Crystal  Space group  Theory  Result
wurtzite CdTe  P6<sub>3</sub>mc, no. 186  WC  volume of the unit cell 137.7 Å³; number of formula units Z 2
Zr<sub>3</sub>AlC  Pm-3m, no. 221  HISS  volume of the conventional unit cell (5 atoms) 90.84 Å³
CSi<sub>2</sub>N<sub>4</sub>  P2<sub>1</sub>/m, no. 11  PET-OMAD-S (machine-learned potential)  conventional cell volume 126.1 Å³; number of formula units Z 2
zinc-blende InAs  -  PET-OMat-S (machine-learned potential)  cell volume V (Z = 4) 237.5 Å³; volume per atom 29.68 Å³
Sc<sub>3</sub>Ir<sub>3</sub>Rh<sub>3</sub>AlGa<sub>2</sub>  Imm2, no. 44  MACE-MPA-0 (machine-learned potential)  cell volume (24 atoms) 365.2 Å³; volume per atom 15.22 Å³
Zr13In3  Amm2  r2SCAN  volume of the conventional unit cell 730.6 Å³; number of atoms in the cell 32
HfMoSi4  Cmme  PBEsol  unit cell volume 348.7 Å³; number of atoms in the cell 24; volume per atom 14.53 Å³
Fe<sub>3</sub>NiAs<sub>4</sub>  Pm, no. 6  r2SCAN  cell volume 112.3 Å³; number of formula units Z 1
CeSF  P4/nmm, no. 129  PBEsol  unit cell volume (6 atoms) 104.2 Å³
Na₃LuSb₂  #224  r2SCAN  unit cell volume 362.3 Å³; number of atoms in the cell 12
HfF2I2  Cmmm  PBE+D3(BJ)  cell volume (Z = 2) 309.1 Å³; volume per atom 30.91 Å³
Ti<sub>4</sub>SiN<sub>3</sub>  P6<sub>3</sub>/mmc, no. 194  PBEsol  volume of the conventional unit cell (Z = 2) 170.9 Å³
Sc<sub>9</sub>Bi<sub>3</sub>C<sub>2</sub>N  P-3m1, no. 164  HSEsol  unit cell volume 271.1 Å³; number of formula units Z 1
Au3In2Ag  C2/m  PET-OMat-S (machine-learned potential)  cell volume V 241.0 Å³; number of atoms in the cell 12; volume per atom 20.08 Å³
Y<sub>2</sub>C electride  -  SevenNet-l3i5 (machine-learned potential)  unit cell volume (hexagonal axes) 208.2 Å³; number of formula units Z 3; volume per atom 23.13 Å³
Mg<sub>14</sub>CrCu  P-6m2, no. 187  r2SCAN  unit cell volume (Z = 1) 336.0 Å³